Calculated properties

Crystal	Symmetry	System	Functional	Remark	Result
ThTe3	P21/m	-	r²SCAN+rVV10	-	vibrational entropy at 50 K 38.4 J/(mol K); vibrational entropy at 100 K 87.6 J/(mol K); vibrational entropy at 200 K 150.4 J/(mol K); vibrational entropy at 298 K 188.8 J/(mol K); vibrational entropy at 600 K 258.0 J/(mol K); vibrational entropy at 1000 K 308.4 J/(mol K)
ZnCa5O6	C2/m	-	r²SCAN+rVV10, harmonic, at constant volume	-	r2SCAN harmonic phonon heat capacity at 298 K 251 J/(mol K)
In4ZnPt	P4/mmm	-	r²SCAN	-	energy above the convex hull 0.0 meV per atom; atomisation energy per atom 3.11 eV/atom; electronic DOS g(EF) 0.34 per eV per atom; bare electronic specific heat coefficient γ 4.80 mJ/(mol K²); ρ_calc 8.92 g cm⁻³; energy of formation including the spin-orbit interaction -0.313 eV/atom
TaDyCa2O6	Pc	-	a learned potential, harmonic, on a structure that the potential relaxed and DFT didn't	-	MLIP ratio of the top to the bottom of the first phonon gap (1 if gapless) 1.11; vibrational zero-point energy calculated with a machine learning force field 61.4 meV per atom; MLIP vibrational entropy S_vib at 298 K 214 J/(mol K)
V4AgTe8	F-43m	-	PBEsol+DMFT	-	Sommerfeld coefficient γ 125.51 mJ/(mol K²)
ordered Zr0.5Ti0.5Si	Pmn21	-	PBEsol+DMFT	-	Sommerfeld coefficient γ 1.408 mJ/(mol K²)
NiNdGe2	Cmcm	-	r²SCAN+DMFT at 600 K with a fixed double counting	4f levels left out	magnetic-ion contribution to the states at the poorer edge of the DMFT gap (0 if there is no gap or a wide band sets it) 0.00 %; electronic heat capacity coefficient by DMFT 4.4 mJ/(mol K²)
RhNiO4	I41md	-	r²SCAN+U	-	energy above the convex hull 83 meV per atom; electronic DOS g(EF) 0.47 per eV per atom; bare electronic specific heat coefficient γ 6.72 mJ/(mol K²); ρ_calc 6.36 g cm⁻³
GaBa3As	C2/m	-	r²SCAN+rVV10	-	energy above the convex hull 84 meV per atom; atomisation energy per atom 3.36 eV/atom; electronic DOS g(EF) 0.21 per eV per atom; bare electronic specific heat coefficient γ 2.50 mJ/(mol K²); ρ_calc 4.94 g cm⁻³
In2Si2O7	Fd-3m	-	r²SCAN	-	Cv(50 K) 24 J/(mol K); Cv(100 K) 59 J/(mol K); Cv(200 K) 133 J/(mol K); Cv(298 K) 185 J/(mol K); Cv(600 K) 244 J/(mol K); Cv(1000 K) 263 J/(mol K)
Sn2NaCl5	Pnnm	-	r²SCAN+rVV10	-	vibrational entropy at 50 K 55.2 J/(mol K); vibrational entropy at 100 K 136.0 J/(mol K); vibrational entropy at 200 K 252.0 J/(mol K); vibrational entropy at 298 K 327.2 J/(mol K); vibrational entropy at 600 K 463.2 J/(mol K); vibrational entropy at 1000 K 564.8 J/(mol K)
Bi4Ti5	I4/m	-	r²SCAN	-	energy above the convex hull 0.0 meV per atom; atomisation energy per atom 3.88 eV/atom; electronic DOS g(EF) 0.54 per eV per atom; bare electronic specific heat coefficient γ 11.34 mJ/(mol K²); ρ_calc 8.28 g cm⁻³; energy of formation including the spin-orbit interaction -0.227 eV/atom
Al2Pt9Y	P4/mmm	-	r²SCAN	-	energy above the convex hull 23 meV per atom; atomisation energy per atom 6.02 eV/atom; electronic DOS g(EF) 0.62 per eV per atom; bare electronic specific heat coefficient γ 17.5 mJ/(mol K²); ρ_calc 16.89 g cm⁻³; energy of formation including the spin-orbit interaction -0.786 eV/atom
ordered Sc0.125Al0.875N	Cm	-	r²SCAN	-	Cv(50 K) 1.2 J/(mol K); Cv(100 K) 6.6 J/(mol K); Cv(200 K) 20.4 J/(mol K); Cv(298 K) 30.8 J/(mol K); Cv(600 K) 43.6 J/(mol K); Cv(1000 K) 47.4 J/(mol K)
Ga2IrCa2	C2/m	-	r²SCAN	-	energy above the convex hull 41 meV per atom; atomisation energy per atom 4.02 eV/atom; electronic DOS g(EF) 0.43 per eV per atom; bare electronic specific heat coefficient γ 5.10 mJ/(mol K²); ρ_calc 6.15 g cm⁻³; energy of formation including the spin-orbit interaction -0.616 eV/atom
Mo2PrSi2C	P4/mmm	at: M	r²SCAN, harmonic	-	r2SCAN first phonon gap ω_top/ω_bottom (no gap = 1) 1.17; r2SCAN ZPE 49.4 meV per atom; r²SCAN-calculated S_vib at 298 K 148.8 J/(mol K); DFT-r2SCAN lowest phonon wavenumber at q = M (negative for an imaginary mode) 103 cm^-1
Pt3BaGeP	Cmcm	-	r²SCAN	-	energy above the convex hull 62 meV per atom; atomisation energy per atom 5.20 eV/atom; electronic DOS g(EF) 0.35 per eV per atom; bare electronic specific heat coefficient γ 4.98 mJ/(mol K²); ρ_calc 10.4 g cm⁻³; energy of formation including the spin-orbit interaction -0.763 eV/atom
amorphous C54Si46 at 2.310 g/cm³	-	-	r²SCAN+rVV10	a learned potential made the glass	phonon entropy Sph (T = 300 K) 1.36 k_B per atom; zero-point energy (ZPE) 98.4 meV per atom
Ga2PdIrSr	I-4m2	-	PBEsol+DMFT	-	Sommerfeld coefficient γ 5.580 mJ/(mol K²)
Ga2ZnPdY	I-4m2	-	r²SCAN	-	energy above the convex hull 36 meV per atom; atomisation energy per atom 3.75 eV/atom; electronic DOS g(EF) 0.51 per eV per atom; bare electronic specific heat coefficient γ 6.00 mJ/(mol K²); ρ_calc 7.35 g cm⁻³
ZrScLa2As4	P2/m	-	r²SCAN	-	energy above the convex hull 34 meV per atom; atomisation energy per atom 5.25 eV/atom; electronic DOS g(EF) 0.25 per eV per atom; bare electronic specific heat coefficient γ 4.72 mJ/(mol K²); ρ_calc 6.03 g cm⁻³
AgPt5Pd12	C2/m	-	r²SCAN	-	energy above the convex hull 15 meV per atom; atomisation energy per atom 4.49 eV/atom; electronic DOS g(EF) 1.26 per eV per atom; bare electronic specific heat coefficient γ 53.6 mJ/(mol K²); ρ_calc 14.38 g cm⁻³; energy of formation including the spin-orbit interaction -0.026 eV/atom
NbAsS	Immm	-	PBEsol+DMFT	-	Sommerfeld coefficient γ 5.955 mJ/(mol K²)
Zn3PtNi4	Pmma	-	r²SCAN	-	energy above the convex hull 72 meV per atom; atomisation energy per atom 3.81 eV/atom; electronic DOS g(EF) 0.70 per eV per atom; bare electronic specific heat coefficient γ 13.28 mJ/(mol K²); ρ_calc 10.82 g cm⁻³; energy of formation including the spin-orbit interaction -0.218 eV/atom
La6As3TeS2	C2/m	-	r²SCAN+rVV10	-	energy above the convex hull 27 meV per atom; atomisation energy per atom 5.66 eV/atom; electronic DOS g(EF) 0.39 per eV per atom; bare electronic specific heat coefficient γ 11.0 mJ/(mol K²); ρ_calc 6.01 g cm⁻³; energy of formation including the spin-orbit interaction -2.059 eV/atom
Nb2VSb	P42/mmc	-	r²SCAN	-	energy above the convex hull 62 meV per atom; atomisation energy per atom 5.29 eV/atom; electronic DOS g(EF) 0.45 per eV per atom; bare electronic specific heat coefficient γ 4.20 mJ/(mol K²); ρ_calc 8.51 g cm⁻³; energy of formation including the spin-orbit interaction -0.272 eV/atom
Y2In3Ge	Pmm2	-	r²SCAN	-	energy above the convex hull 195 meV per atom; atomisation energy per atom 3.70 eV/atom; electronic DOS g(EF) 0.41 per eV per atom; bare electronic specific heat coefficient γ 5.76 mJ/(mol K²); ρ_calc 6.67 g cm⁻³
ZnBa2As2	Ibam	-	r²SCAN+rVV10	-	Cv(50 K) 60.0 J/(mol K); Cv(100 K) 99.5 J/(mol K); Cv(200 K) 117.5 J/(mol K); Cv(298 K) 121.5 J/(mol K); Cv(600 K) 124.0 J/(mol K); Cv(1000 K) 124.5 J/(mol K)
NiH	Fm-3m	-	r²SCAN	-	energy above the convex hull 6 meV per atom; atomisation energy per atom 3.50 eV/atom; electronic DOS g(EF) 0.37 per eV per atom; bare electronic specific heat coefficient γ 1.74 mJ/(mol K²); ρ_calc 7.96 g cm⁻³
PdCa2	Pnma	-	r²SCAN	-	energy above the convex hull 28 meV per atom; atomisation energy per atom 3.27 eV/atom; electronic DOS g(EF) 0.47 per eV per atom; bare electronic specific heat coefficient γ 3.30 mJ/(mol K²); ρ_calc 3.81 g cm⁻³
Zn4NbZr5	P4/mmm	-	r²SCAN	-	energy above the convex hull 29 meV per atom; atomisation energy per atom 4.31 eV/atom; electronic DOS g(EF) 0.67 per eV per atom; bare electronic specific heat coefficient γ 15.9 mJ/(mol K²); ρ_calc 7.14 g cm⁻³
AuAs4	P21/c	-	r²SCAN	-	energy above the convex hull 46 meV per atom; atomisation energy per atom 2.96 eV/atom; electronic DOS g(EF) 0.27 per eV per atom; bare electronic specific heat coefficient γ 3.20 mJ/(mol K²); ρ_calc 7.30 g cm⁻³; energy of formation including the spin-orbit interaction 0.021 eV/atom